| crystal | space group | method | result |
|---|---|---|---|
| Y3Pt4Ge13 | R3c | r²SCAN | volume of the conventional unit cell (hexagonal axes, 120 atoms) 2221 Å³ |
| vaterite-type YBO₃ | C2/c, No. 15 | r²SCAN | unit cell volume (60 atoms) 654.0 Å³ |
| SrMg6Zn2 | P4/mmm | r²SCAN+rVV10 | unit cell volume (Z = 1) 208.5 Å³ |
| SrAg₂Te₂ | I4/mmm, No. 139 | r²SCAN-L | volume of the conventional unit cell (Z = 2) 280.2 Å³ |
| RbCuScTe₃ | Cmcm, No. 63 | r²SCAN+rVV10 | cell volume V 726.7 Å³; number of formula units Z 4 |
| Cr₃Rh₄Ir | I4/mmm, No. 139 | r²SCAN | unit-cell volume (Z = 2) 217.6 Å³ |
| HfTeH₂ | R3m, No. 160 | vdW-DF-cx | unit cell volume (hexagonal axes, Z = 3) 163.5 Å³ |
| VInO₃ | R3̄, No. 148 | CHGNet 0.3.0 (machine-learned potential) | volume of the conventional unit cell (hexagonal axes, 30 atoms) 360.9 Å³; volume per atom 12.03 Å³ |
| PbSe | P6₃/mmc, No. 194 | PET-OMAD-S (machine-learned potential) | unit cell volume (Z = 2) 115.3 Å³ |
| LaIrIn₄ | Pmma, No. 51 | GGA-PBEsol | volume of the conventional unit cell 275.7 Å³; number of atoms in the cell 12; volume per atom 22.97 Å³ |
| NaBiS₂ | R3̄m, No. 166 | GGA-PBE | unit cell volume (hexagonal axes, Z = 3) 293.6 Å³; volume per atom 24.47 Å³ |
| ordered Ba₀.₅Sr₀.₅ZnIn | P3̄m1, No. 164 | SG4 | unit cell volume (6 atoms) 167.9 Å³ |
| Ba₂SnGe | Amm2, No. 38 | GGA-PBEsol | unit cell volume 279.1 Å³; number of formula units Z 2 |
| Ba₃GeO | Pm3̄m, No. 221 | MACE-MPA-0 (machine-learned potential) | volume of the conventional unit cell 157.2 Å³; number of formula units Z 1 |
| Hf₆ScInN₂ | Amm2, No. 38 | HSE | unit cell volume 367.0 Å³; number of formula units Z 2 |
| ordered Ba₀.₅Sr₀.₅RuO₃ | Imm2, No. 44 | GGA-PBEsol | conventional cell volume (20 atoms) 246.1 Å³ |
| K₂CoP₂O₇ | P4̄2₁m, No. 113 | PBE+U | volume of the conventional unit cell 369.8 Å³; number of formula units Z 2; volume per atom 15.41 Å³ |
| Nb2O5 | Pbam | PBE+D3(BJ) | unit cell volume (14 atoms) 234.5 Å³ |
| Y₂Ga₂Ti₂N | I4/mmm, No. 139 | GGA-PBEsol | volume of the conventional unit cell (14 atoms) 297.8 Å³ |
| MoZr2C2N | P3m1 | r²SCAN | cell volume 71.27 Å³; number of formula units Z 1; volume per atom 11.88 Å³ |
| Bi₃Sb | Fm3̄m, No. 225 | PET-OMat-S (machine-learned potential) | cell volume V 492.5 Å³; number of atoms in the cell 16 |
| In₂AlGa₅P₆As₂ | Pm, No. 6 | r²SCAN | unit cell volume 355.5 Å³; number of formula units Z 1 |
| Bi2V2O7 | Cc | r²SCAN+U | cell volume 565.0 Å³; number of atoms in the cell 44 |
| S | P3₁21, No. 152 | PBE+D4 | conventional cell volume (3 atoms) 70.66 Å³ |
| Fe₅As | Cmmm, No. 65 | GGA-PBEsol | unit cell volume (Z = 2) 134.2 Å³; volume per atom 11.19 Å³ |
| YAP (YAlO₃) | - | r²SCAN | conventional cell volume (Z = 4) 203.6 Å³; volume per atom 10.18 Å³ |
| SrLaIr | F4̄3m, No. 216 | GGA-PBE | volume of the conventional unit cell (12 atoms) 367.4 Å³ |
| Hf2N | P42/mnm | rev-vdW-DF2 | conventional cell volume (Z = 2) 91.53 Å³; volume per atom 15.26 Å³ |
| PO | Cmce | r²SCAN+rVV10 | unit cell volume 258.9 Å³; number of atoms in the cell 16 |
| Mg₃Na₂P₂S | P4/mmm, No. 123 | PET-OMAD-S (machine-learned potential) | conventional cell volume 150.5 Å³; number of formula units Z 1 |
| La₄Au₃Ag | Pmm2, No. 25 | GGA-PBEsol | conventional cell volume 214.3 Å³; number of atoms in the cell 8; volume per atom 26.79 Å³ |
| Cs2SrV4O12 | P4/mmm | r²SCAN+rVV10 | unit-cell volume 346.6 Å³; number of formula units Z 1 |